DFT results

We ran r2SCAN on SrAlSi [P63/mmc] and found that its ε1 at 633 nm is 8.8 and its imaginary permittivity ε″ at 633 nm is 5.0.

We ran HSE06 on the (110) surface of orthorhombic TaNbNi [#69] (4.2-Å-thick slab) and found that its density of states within about 0.2 eV of the Fermi energy is 0.874 states/eV per atom.

When tetragonal NH4Sb4F13 [#82] is calculated with r2SCAN shifted to the HSE06 gap, the long-wavelength limit of the optical refractive index n∞ is 1.64, the clamped-ion dielectric permittivity ε(∞) is 2.69, the index of refraction n for 589 nm light is 1.66, the long-wavelength Δn is 0.026, the birefringence at a wavelength of 589 nm is 0.029 and the Abbe number Vd is 40.

When S on O's site in As2O5 [P41212] (site 8b at 0.02 0.76 0.67, in equilibrium with the phases into which the crystal would decompose) is calculated with r2SCAN with HSE06 band edges, the formation energy with the Fermi level at midgap is 3.89 eV.

When trigonal La6Al3S14 [#143] is calculated with r2SCAN, the product of resistivity and electron mean free path along the least favourable axis is 94.0 ×10⁻¹⁶ Ω m².

When hexagonal AgNi2Cu3 [#191] is calculated with PET-OMat-S (machine-learned potential) (remark: without LO-TO splitting), the ω_max(Γ) is 357 cm-1.

We ran r2SCAN+U on KNi3AlSi3O10(OH)2 [P1] and found that its T_Curie is 14 K, its mean-field ordering temperature is 41 K, its TCW is 41 K and its bandwidth of spin-wave excitations is 17 meV.

When monoclinic Ba3MgW2O9 [#5] is calculated with r2SCAN+U shifted to the HSE06 gap, the calculated absorption onset energy minus bandgap is 0.76 eV, the absorption threshold for vertical transitions at α = 10 μm⁻¹ is 1.67 eV, the direct-transition absorption coefficient α(589 nm) is 0.31 per μm and the maximum theoretical PV efficiency for a 0.5-micrometer-thick absorber (direct absorption only) is 11.9 %.

When tetragonal ZrNi5Si [#123] is calculated with r2SCAN, the modulus of rigidity (G) is 68.7 GPa, the Young's modulus E is 183 GPa, the Poisson's ratio is 0.34, the crystal density is 7.80 g cm⁻³, the bulk modulus −V(∂P/∂V) is 186 GPa and the elastic anisotropy index Aᵁ is 0.08.

When Ce2AgO2S2 [P-3m1] is calculated with r2SCAN, the formation energy per atom is -2.46 eV per atom.

When monoclinic TaSnPt2Se8 [#6] is calculated with optPBE-vdW, the density of states within about 0.4 eV of the Fermi energy is 0.263 states/eV per atom.

We ran r2SCAN+rVV10 on monoclinic C5H6AgNO3 [#14] and found that its N 2p PDOS per atom integrated over occupied states is 3.7, its barycentre of the filled part of the N 2p band referenced to the valence band edge Ev is -5.79 eV, its H 1s PDOS per atom integrated over occupied states is 0.7 and its barycentre of the filled part of the H 1s band referenced to the valence band edge Ev is -6.04 eV.

When BaLaS2F [P4/nmm] (+0.5% biaxial strain in the (100) plane) is calculated with r2SCAN (remark: without LO-TO splitting), the ω_max(Γ) is 368 cm-1.

We ran r2SCAN on rhombohedral Ba2Sr2Zn3 [#166] and found that its bandwidth of hyperbolic dispersion is 0.00 eV and its avg. Im ε_inter for λ from 800 to 2500 nm is 31.

When triclinic C18H8F16I2N4 [#2] is calculated with r2SCAN+SOC, the SOC-induced valence-band spin splitting is 0.00 meV, the k-linear spin-splitting coefficient of the valence band is 0.00 eV Å, the conduction band spin-splitting energy is 0.00 meV and the k-linear conduction-band spin-splitting coefficient is 0.00 eV Å.

When cubic MgPdPtGa [#216] is calculated with r2SCAN, the elastic stiffness constant C11 is 151 GPa, the elastic stiffness constant C12 is 150 GPa and the elastic stiffness constant C44 is 72.1 GPa.

We ran r2SCAN on orthorhombic ZrFe2SiC [#63] and found that its C 2p PDOS per atom integrated over occupied states is 3.4 and its C 2p-band center vs. EF (occupied states) is -4.27 eV.

When hexagonal BaSn3O4 [#190] is calculated with r2SCAN, the O 2p PDOS per atom integrated over occupied states is 5.0 and the barycentre of the filled part of the O 2p band referenced to the valence band edge Ev is -3.33 eV.

We ran r2SCAN+rVV10 on I41md NbP(001) on Pm-3m Ti3InN(100) and found that its shortest interatomic distance across the interface is 2.19 Å.

When orthorhombic Sr2ZnAsP [#36] is calculated with r2SCAN and r2SCAN+rVV10, the clamped-ion dielectric permittivity ε(∞) is 8.61, the ionic dielectric constant ε_ion is 8.75, the index of refraction is 2.93, the birefringence Δn is 0.081, the reflectance R (hν < Eg) is 0.242 and the high-frequency polarizability α∞ is 22.1 Å³ per formula unit.

When orthorhombic La2InSn5 [#55] is calculated with r2SCAN, the reflectance at 450 nm is 66 %, the reflectance at 550 nm is 71 %, the reflectance at 633 nm is 72 % and the reflectance at 650 nm is 72 %.

We ran r2SCAN on the (010) surface of orthorhombic TiNbSn [#63] (Ti termination above Sn) and found that its directionally averaged tensile surface stress is 0.8 N/m.

When PdPtF5 [C2/c] is calculated with r2SCAN (remark: has imaginary modes; may be too low, without LO-TO splitting), the phonon cutoff frequency is 563 cm-1.

We ran r2SCAN on Ag2BiAlS4 [Pmn21] and found that its electron polaron coupling constant α is 1.07, its electron polaron binding energy is 32 meV, its e⁻ polaron eff. mass is 0.65 m_e, its hole Fröhlich coupling constant is 1.29, its binding energy of the hole polaron is 40 meV and its h⁺ polaron eff. mass is 0.99 m_e.